First-principles data

r²SCAN+rVV10 predicts that Cl9K2Nb3 in C2/m has a minimum Nb–Cl interatomic distance of 2.45 Å and a minimum K–Cl interatomic distance of 2.99 Å.
HSE06 predicts that Cl on O's site in BaWTeO5F2 in P21/c (site 4e at 0.27 0.74 0.77) has a (+1/0) defect level above the top of the valence band of 2.83 eV and a (+1/0) defect level below the bottom of the conduction band of 1.70 eV.
vdW-DF3-opt2 predicts that defect chalcopyrite ZnGa2S4 in I-4 has a unit-cell parameter a of 5.284 Å and a c of 10.392 Å. Experimentally, it has a = 5.27, c = 10.4 Å.
r2SCAN predicts that AlPtRuSc in F-43m has a Drude plasma frequency of 2.20 eV, an RMS Fermi velocity of 5.95 ×10⁵ m/s and a figure of merit ρ_0λ of 62.9 ×10⁻¹⁶ Ω m².